DFT results

Formula  Method  Interface separation energy [J/m2]  Smallest cross-interface atomic separation [angstrom]  Interface dipole [eV]
Ga₂AsP(112) [zincblende (110)] deposited on TmNiSb(110)  r2SCAN+rVV10  1.44  2.27  0.980